First-principles data

Task: estimate the r²SCAN+rVV10 result for Y$_{2}$FeCo in R3m.
Answer: Y 4d partial density of states at the Fermi level per eV per Y atom 0.44, Fe 3d partial density of states at the Fermi level per eV per Fe atom 0.33 and Co 3d partial density of states at the Fermi level per eV per Co atom 0.20

Q: What does r²SCAN+SOC give for YPt$_{4}$Ge (001) in Pmma (film thickness 6.8 Å)?
A: The theoretical VBM–CBM gap is 0.00 eV.

Task: estimate the DFT-r2SCAN result for Ti$_{2}$NbMo$_{3}$ in Amm2.
Answer: volume per atom 16.2 Å^3/atom

Q: What does r²SCAN+rVV10 with HSE06 band edges give for PtSeTe on WTeS?
A: The E$_{c}$(PtSeTe) - E$_{c}$(WTeS) is 0.558 eV.

Q: What does r²SCAN + spin-orbit coupling give for electrons in Na$_{3}$BiO$_{4}$ in P2/c?
A: The peak relaxation-time-normalized power factor at room temperature is 2.6 ×10¹⁰ W/(m K² s), the peak relaxation-time-normalized power factor at 600 K is 7.0 ×10¹⁰ W/(m K² s) and the peak relaxation-time-normalized power factor at 900 K is 12 ×10¹⁰ W/(m K² s).

Q: What does DFT-r2SCAN give for CuAuGa$_{2}$Te$_{4}$ in I$\bar{4}$?
A: The ΔH$_{f}$ is -0.31 eV per atom.

Task: estimate the DFT-HSE06 result for La2Se2S in Cmc21.
Answer: theoretical VBM–CBM gap 1.54 eV

Task: estimate the DFT-PBEsol result for LuSc$_{3}$S$_{4}$F$_{4}$ in I4mm.
Answer: softest optical mode frequency at q = 0 (negative if unstable) 97.83 1/cm